Calculated properties

HSE06 hybrid DFT run on rhombohedral Cd2Hg3Se5 (#160) finished: unit cell volume (hexagonal axes) = 878.0 Å³, number of formula units Z = 3, volume per atom = 29.27 Å³
r2SCAN meta-GGA run on Nb2CSn MAX phase finished: unit cell volume = 127.4 Å³, number of formula units Z = 2, volume per atom = 15.92 Å³
DFT (PBE) run on hexagonal LiBaBi (#187) finished: unit cell volume = 102.1 Å³, number of formula units Z = 1
DFT (PBE) run on orthorhombic V3CrPt2Ni10 (#25) finished: unit cell volume (16 atoms) = 189.1 Å³
LDA+SOC run on tetragonal Cs2NaTaSe4 (#121) finished: unit cell volume = 510.6 Å³, number of formula units Z = 2
DFT-LDA run on orthorhombic MoPt (#51) finished: unit cell volume (4 atoms) = 58.48 Å³
r2SCAN meta-GGA run on rhombohedral InGa5B2As8 (#160) finished: unit cell volume (hexagonal axes) = 1017 Å³, number of formula units Z = 3
PET-MAD-S 1.6 (machine-learned potential) run on monoclinic ordered CaHf0.5Zr0.5Sb0.5P1.5 (#6) finished: unit cell volume = 181.8 Å³, number of atoms in the cell = 8